DFT results

Crystal & Space group & Theory & Result \\
\hline
yttrium nickel iodide Y$_6$NiI$_{10}$ & P$\bar{1}$, #2 & PBE & volume of the conventional unit cell 657.4 Å³; number of atoms in the cell 17; volume per atom 38.67 Å³ \\
CaMgLa$_4$Se$_2$S$_4$ & Pm, #6 & MS-PBEl & volume of the conventional unit cell (Z = 1) 301.4 Å³ \\
silver palladium gallium oxide Ag$_3$PdGaO$_4$ & P2/m, #10 & r2SCAN & volume of the conventional unit cell 730.6 Å³; number of atoms in the cell 54 \\
Cs2TiGe3O9 & P63/m & HSE06 & volume of the conventional unit cell 472.5 Å³; number of formula units Z 2; volume per atom 15.75 Å³ \\